Computed values

YTeI (space group Pmmn) by rVV10 → unit cell volume 230.1 Å³, number of atoms in the cell 6
double perovskite Ba2LuSbO6 by HSE06 → cell volume V 584.0 Å³, number of formula units Z 4
trigonal RbCaSbCl6 (space group P312) by r2SCAN+rVV10 → unit-cell volume (9 atoms) 293.1 Å³
orthorhombic MgPd6Cu5 (space group Cmmm) by r2SCAN → unit cell volume 324.7 Å³, number of atoms in the cell 24, volume per atom 13.53 Å³
Y8ZnTe4S3 (space group R-3m) by r2SCAN+rVV10 → unit cell volume (hexagonal axes, 48 atoms) 1217 Å³, volume per atom 25.35 Å³
monoclinic Ba3Cd2As4 (space group C2/m) by PBE → unit cell volume (Z = 2) 550.0 Å³
orthorhombic NOF (space group P212121) by r2SCAN+rVV10 → unit cell volume (12 atoms) 160.3 Å³, volume per atom 13.36 Å³
MgTa2S6 (space group Imm2) by HSE06 → unit cell volume 389.2 Å³, number of atoms in the cell 18, volume per atom 21.62 Å³
rhombohedral Zn3InGaO6 (space group R3m) by PBEsol → unit cell volume (hexagonal axes) 401.1 Å³, number of formula units Z 3
orthorhombic Sc2TiN3 (space group Cmcm) by r2SCAN+D3(BJ) → conventional cell volume 252.3 Å³, number of formula units Z 4
tetragonal CoAg5Al (space group I4mm) by EAM (force field) → unit cell volume (14 atoms) 226.3 Å³
NiAl4Sn (space group P4/mmm) by HSE06 → cell volume V (6 atoms) 110.4 Å³
rhombohedral Ga2SbP (space group R3m) by r2SCAN → cell volume V (hexagonal axes, 12 atoms) 293.0 Å³
RbZnSbCl6 (space group P312) by r2SCAN0 → cell volume (9 atoms) 280.2 Å³
orthorhombic Sr3Ag4Zn4 (space group Immm) by r2SCAN → unit cell volume (Z = 2) 531.3 Å³, volume per atom 24.15 Å³
monoclinic CsK2As7 (space group Cc) by r2SCAN → unit cell volume (40 atoms) 1371 Å³
Na4CaMoO6 (space group Fddd) by r2SCAN → volume of the unit cell 1151 Å³, number of formula units Z 8
cubic Sc2CoGa (space group Fm-3m) by PBEsol (remark: not the ground state) → conventional cell volume 261.9 Å³, number of atoms in the cell 16
triclinic K4NiSb2S8 (space group P-1) by BEEF-vdW → conventional cell volume 456.9 Å³, number of formula units Z 1
rhombohedral Ta3WB3 (space group R3m) by r2SCAN → conventional cell volume (hexagonal axes) 270.9 Å³, number of formula units Z 3, volume per atom 12.90 Å³
cubic CaMg2 (space group Fd-3m) by r2SCAN → unit-cell volume (24 atoms) 677.0 Å³
Cu5Sn (space group F-43m) by r2SCAN+SOC → volume of the conventional unit cell (24 atoms) 321.0 Å³
rhombohedral ScAgSe2 (space group R-3m) by LAK → cell volume V (hexagonal axes) 280.6 Å³, number of formula units Z 3
orthorhombic Ti2CN (space group Pmmn) by r2SCAN → volume of the unit cell 78.35 Å³, number of formula units Z 2, volume per atom 9.793 Å³